DFT results

| formula | symmetry | method | elastic constant C46 [GPa] |
|---|---|---|---|
| La₄AsPSe₂ | P2/m, no. 10 | r2SCAN+rVV10 | 23.9 |